Calculated properties

formula	space group	method	highest ²⁰⁹Bi NQR frequency [MHz]
HP-bismuth(III) oxide	P31c	r2SCAN+rVV10	106.5